Q: What does r2SCAN meta-GGA give for Ca$_{5}$Pt$_{2}$Sb (I4/mcm)?
A: The D(E$_{F}$) with spin-orbit interaction is 0.55 per eV per atom.